Computed values

formula & symmetry & theory & remark & direct absorption onset at α = 1 μm⁻¹ [eV] & computed blueshift of the absorption onset from the bandgap [eV] & direct absorption onset at α = 10 μm⁻¹ [eV] & direct-transition absorption coefficient α(589 nm) [per μm] & theoretical maximum power conversion efficiency of a 0.5 μm thick solar cell from direct absorption [%] \\
\hline
S₃SrTh & Pnma, no. 62 & r2SCAN+rVV10 shifted to the HSE06 gap & - & 3.15 & 0.31 & 3.58 & 0.00 & 3.0 \\
CaNiP2O7 & P-1 & r2SCAN+U shifted to the HSE06 gap & - & 5.76 & 0.06 & 6.72 & 0.00 & 0.0 \\
Ag₂CaF₈Ti & P2/m, no. 10 & r2SCAN shifted to the HSE06 gap & - & 3.52 & 0.10 & 3.69 & 0.00 & 1.1 \\
BaSb2B2O7 & R32 & r2SCAN shifted to the HSE06 gap & - & 4.14 & 0.56 & 4.20 & 0.00 & 0.0 \\
Br₃Er₂H₂I & P3m1, no. 156 & r2SCAN+rVV10 shifted to the HSE06 gap & 4f levels left out & 4.34 & 0.23 & 4.50 & 0.00 & 0.0 \\
C₄H₂N₂NiO₅S & P2₁, no. 4 & r2SCAN+rVV10 shifted to the HSE06 gap & - & 3.89 & 0.02 & 4.18 & 0.00 & 0.1 \\
Cl₆InNa₂Sb & R3, no. 146 & r2SCAN+rVV10 shifted to the HSE06 gap & - & 3.55 & 0.08 & 3.66 & 0.00 & 1.0 \\
F₆LiSrV & P312, no. 149 & r2SCAN+U shifted to the HSE06 gap & - & 7.36 & 3.66 & 7.68 & 0.00 & 0.0 \\